Simulation summary

H2ScBr5 in P1 was studied in HSE06+D3(BJ) (remark: doubtful), where its directional harmonic mean hole mass ⟨1/m_h*⟩⁻¹ equals 2.139 m₀.
Li2PbCdBr6 in R3, rhombohedral was studied in r2SCAN+rVV10 shifted to the HSE06 gap, where its ordinary refractive index at 589 nm equals 2.13 and its index of refraction along c at a wavelength of 589 nm equals 2.09.
Within r2SCAN with spin–orbit coupling, Ta2Pt3S8 in Pbam, orthorhombic (remark: The undoped crystal's own electrons and holes change the coefficient by 10 μV/K or more up to 10¹⁸ per cm³ at 600 K and up to 10¹⁹ at 900 K, and the second set's often at heavier doping and lower temperature too. Those values, of which some even have their sign reversed, hang on the gap, and on giving electrons and holes the same relaxation time. r2SCAN usually makes a gap too narrow) is found to have a σ/τ at zero doping and T = 600 K of 0.0034 ×10¹⁸ per Ω m s and a σ/τ at zero doping and T = 900 K of 0.078 ×10¹⁸ per Ω m s.
BaPt2Al5 in Immm was studied in r²SCAN, where its average volume per atom equals 20.0 Å³/atom.
La2Zn5Ge3 in Ibam, orthorhombic was studied in r²SCAN, where its lanthanum 5d density of states at the Fermi energy per eV per lanthanum atom equals 0.42, its lanthanum 4f density of states at the Fermi energy per eV per lanthanum atom equals 0.13, its zinc 3d density of states at the Fermi energy per eV per zinc atom equals 0.007, its germanium 4s density of states at the Fermi energy per eV per germanium atom equals 0.024 and its germanium 4p density of states at the Fermi energy per eV per germanium atom equals 0.18.
La2Mg3Ni2Zn in Cm, monoclinic was studied in r²SCAN, where its stiffness matrix element C11 equals 97.0 GPa, its stiffness matrix element C12 equals 45.4 GPa, its stiffness matrix element C13 equals 32.7 GPa, its stiffness matrix element C22 equals 74.6 GPa, its stiffness matrix element C23 equals 61.0 GPa and its stiffness matrix element C33 equals 77.2 GPa.
YCmZr2O7 in Imma, orthorhombic was studied in r²SCAN, where its Cm-site μ_spin magnitude (incl. SO coupling) equals 6.23 μ_B.
Fm-3m Cu(111) on Fd-3m Si(111) was studied in r2SCAN+rVV10, where its shortest interatomic distance across the interface equals 2.31 Å.